Calculations on NaSH (sodium hydrosulfide) (P4/nmm) with vdW-DF-cx yield a volume of the conventional unit cell of 120.0 Å³, a number of formula units Z of 2 and a volume per atom of 20.00 Å³.